Calculated properties

1. rhombohedral AlF₆K₂Li (R3̄m, no. 166): r2SCAN in-plane electron effective mass m*ab 0.57 m_e, electron effective mass along c 0.58 m_e